Crystal & Symmetry & System & Theory & Remark & Result \\
\hline
O4SbSc & Cmmm & at T = 300 K & r²SCAN & - & cutoff frequency for 50% of the phonon heat transport in 100 nm grains 149 cm^-1; cutoff frequency for 90% of the phonon heat transport in 100 nm grains 343 cm^-1 \\
Li3AmAs2 & P-3m1 & - & r²SCAN & - & average net Bader charge per Li atom 0.85 e; average net Bader charge per Am atom 1.40 e; average net Bader charge per As atom -1.98 e \\
Co2Si2Zr & I4/mmm & - & r²SCAN & - & spectral reflectance R(λ) at 450 nm 42 %; spectral reflectance R(λ) at 550 nm 45 %; spectral reflectance R(λ) at 633 nm 48 %; spectral reflectance R(λ) at 650 nm 49 % \\
CoPt & Cmcm & - & r2SCAN + spin-orbit coupling & - & Co orbital magnetic moment (spin quantization axis along b) 0.050 μB \\
film of trigonal Sm2O2S(01-11) on cubic Si(100) & - & - & r2SCAN+rVV10 with HSE06 band edges & 4f levels left out & valence band offset E_v(Sm2O2S) − E_v(Si) -2.37 eV; conduction band offset E_c(Sm2O2S) − E_c(Si) 0.443 eV \\
CsCl-type TmTl(110) on wolframite InNbO4(110) & - & - & r2SCAN+rVV10 & this method failed a lab check: work of separation & work per unit area to separate the interface into two free surfaces 2.66 J m-2 \\
CuLiMgS4Sn & I-4 & - & r²SCAN & - & m_e* 0.29 m0 \\
Ni5O24P6Sb & R3 & - & r2SCAN+U & - & electric field gradient V_zz at Sb -0.47 ×10²¹ V/m²; EFG asymmetry (Sb) 0.00; modulus of the antimony nuclear quadrupole coupling e²Qq/h 6.17 MHz; highest ν_NQR(Sb) 1.85 MHz \\